{"compound": "ZnGeTeO6", "space_group": "P312", "system": "at 600 kelvin", "method": "DFT-r2SCAN", "median mean free path Λ of thermal energy carriers [nm]": 8.9, "median group velocity of heat-carrying phonons [km s⁻¹]": 3.3, "median phonon lifetime (heat-carrying modes) [ps]": 2.9}
{"compound": "NbSrO3", "space_group": "R-3c", "method": "DFT-HSE06", "computed band gap Eg [eV]": 0.00}
{"compound": "AuIrBaSb2", "space_group": "P4/nmm", "method": "r2SCAN+rVV10", "computed fundamental gap including spin–orbit effects [eV]": 0.00}
{"compound": "Sr3ScP3", "space_group": "Pnma", "method": "r2SCAN+rVV10 shifted to the HSE06 gap", "computed absorption onset relative to the band gap [eV]": 0.16, "energy at which direct absorption first reaches 10 per micrometre [eV]": 2.36, "α_direct at λ = 589 nm [per μm]": 0.82, "ideal PCE at 0.5 μm absorber thickness (direct transitions only) [%]": 18.4}
{"compound": "PdFeSbO5", "space_group": "Cc", "method": "r2SCAN+U+rVV10", "volume [Å³ per atom]": 11.8}
{"compound": "SnGa2Ba8", "space_group": "C2/m", "method": "DFT-r2SCAN", "average QTAIM atomic volume of Ba [Å³]": 38.4, "average QTAIM atomic volume of Ga [Å³]": 56.3, "average QTAIM atomic volume of Sn [Å³]": 67.6}
{"compound": "TiZrTe4", "space_group": "P2/m", "method": "vdW-DF3-opt2", "volume [Å³ per atom]": 27.9}
{"compound": "HgAg2GeTe2Se2", "space_group": "Fmm2", "method": "DFT-HSE06", "computed band gap Eg [eV]": 0.26}